First-principles data

PBEsol run on Al2GaB2P5 in Cm finished: cell volume = 328.1 Å³, number of atoms in the cell = 20
r2SCAN run on Ba3La4O9 in R-3m finished: cell volume (hexagonal axes) = 881.3 Å³, number of formula units Z = 3
r2SCAN+rVV10 run on ilmenite NiTiO3 in R-3 (remark: not the ground state) finished: cell volume (hexagonal axes, Z = 6) = 297.6 Å³
r2SCAN+D3(BJ)-ATM run on Sr2AuSb in I4/mmm finished: cell volume (8 atoms) = 240.5 Å³
revPBE run on delafossite CuGaO2 in R-3m finished: cell volume (hexagonal axes) = 139.6 Å³, number of formula units Z = 3
r2SCAN run on Y3Ni8Al in R3m finished: cell volume (hexagonal axes, Z = 3) = 514.8 Å³
PBE run on YTaO4 in P21 finished: cell volume (Z = 2) = 145.9 Å³
r2SCAN+U run on o-ErMnO3 finished: cell volume (20 atoms) = 222.4 Å³